rock-salt tantalum monocarbide, +3% uniaxial strain along [111]; LDA (remark: doubtful); strain energy: 13.22 meV atom⁻¹
U2Os2Zn in Immm; r2SCAN; magnetic moment per atom: 0.53 μB per atom
Ta(110)/Pb2O3(100) interface; r2SCAN+rVV10; shortest nearest-neighbor distance across the interface: 1.99 Å; interface dipole Δ: 0.21 eV
magnesium orthosilicate in P-3m1, Co_Si center, 1 in 6; LDA+U; net spin magnetization integrated over the cell: 5 Bohr magnetons; largest local magnetic moment (spin contribution): 3.131 Bohr magnetons
C15H14N2O4 in C2/c; r2SCAN+rVV10; computed electronic band gap: 3.47 eV
ZnNbF6 in Pnma; r2SCAN (remark: the magnetic order is undecided); magnetic moment per atom: 0.00 μB per atom
Sr4Zr3TiO12 in P-1; r2SCAN; electron effective mass along [010]: 0.57 mₑ; electron m* (∥ a): 0.62 mₑ
(112) D022 vanadium trialuminide surface; learned potential, on a structure that it relaxed and DFT didn't; MLIP adsorption energy of CO at the MLIP-relaxed geometry, without DFT relaxation: -1.66 eV
Sr3Au4Zn2 in C2/m; r2SCAN; second-order elastic constant C46: -2.2 GPa
CaCoIr2Ga4 in R-3m; r2SCAN; logarithmic volume derivative of the magnetic moment: 1.62; hydrostatic bulk modulus: 93.3 GPa
amorphous In67Ga14Zn11Al8 oxide; r2SCAN+rVV10 (remark: a learned potential made the glass); ⟨Z*⟩ of Al: 2.79 e; ⟨Z*⟩ of Ga: 2.94 e; ⟨Z*⟩ of In: 3.23 e; ⟨Z*⟩ of O: -2.11 e; ⟨Z*⟩ of Zn: 2.18 e
NaLa2TaO6 in P2_1/c, +3% uniaxial strain along [100], other dimensions held; PBEsol; lowest ω_opt(Γ) (< 0 if imaginary): 50.41 cm^-1; average high-frequency dielectric constant: 4.538; directionally averaged long-wavelength refractive index: 2.130
calcium fluoride in Fm-3m, La_Ca–F_i complex; HSE06 (remark: the host may rearrange around La_Ca–F_i(-1)); μ_spin(q = -1): 1 Bohr magnetons
luzonite-type In3GaAs4 in P-43m, Si_As center; the study of a defect (r2SCAN+rVV10, against HSE06's band edges); defect formation energy E_f (EF at midgap, most favorable chemical potentials): 0.92 eV
radium sulfide in Fm-3m; r2SCAN; rigidity modulus: 23 GPa; Young's modulus E: 58 GPa
CaMg2P2 in P-3m1; r2SCAN; rigidity modulus: 46 GPa; Young's modulus E: 110 GPa
WFe2 Laves phase, isolated Mn solute atom; r2SCAN (remark: it replaces W); heat of solution ΔH_sol at the solubility limit: -0.16 eV; solute misfit volume: -1.0 Å³ per solute atom; impurity magnetic moment: 3.6 Bohr magnetons
GeNb2O5 in P-1; r2SCAN; volume per atom: 15.1 Å^3/atom
CaAl1.75Lu0.25O4 in Pnma, configurationally random alloy; HSE06; computed Eg^SOC: 6.16 eV; computed bandgap bowing coefficient b: 1.90 eV; Eg bowing b including spin-orbit effects: 3.61 eV
BaNb8O14 in Pbam; r2SCAN shifted to the HSE06 gap; refractive index in the long-wavelength limit: 3.22; ion-clamped dielectric constant: 10.3; refractive index at 589 nm: 3.23; optical birefringence (λ → ∞): 0.415; birefringence at 589 nm: 0.430; optical absorption edge at 1 μm⁻¹ (direct transitions only): 0.90 eV
LiAc3Ti2O9 in P-3m1; r2SCAN; O 2p orbital occupancy per atom: 4.8; centroid of the occupied O 2p PDOS (E_VBM = 0): -1.94 eV
Sr4Sn2Bi5 in P2/m; r2SCAN+rVV10 (remark: metallic, and in good metals electrons carry most of the heat); K/G: 2.42; longitudinal sound velocity vL: 2.89 km/s; shear wave velocity: 1.49 km/s; mean sound velocity vm: 1.67 km/s; Debye characteristic temperature: 153 K; minimum lattice thermal conductivity: 0.31 W/(m K)
SmRh(100)/NaCl(100) interface; r2SCAN+rVV10 (remark: this method failed a lab check: work of separation); work per unit area to separate the interface into two free surfaces: 0.72 J m⁻²
La2ScZnO in P4/mmm; r2SCAN; real permittivity ε′ at 633 nm: -2.7; ε2 at 633 nm: 25